monoclinic KSO3Cl (P21/m) by r2SCAN+rVV10 → cell volume 222.2 Å³, number of formula units Z 2
trigonal In2NP (P3m1) by DFT (PBEsol) → cell volume V 80.53 Å³, number of formula units Z 1
tetragonal RuBi4Br2 (I4/m) by r2SCAN+D3(BJ) (remark: doubtful: the cell's symmetry or starting geometry may have kept it from a lower structure) → unit-cell volume (28 atoms) 880.6 Å³
GaInS2 (R3m) by HSE06 hybrid DFT → volume of the unit cell (hexagonal axes) 265.4 Å³, number of atoms in the cell 12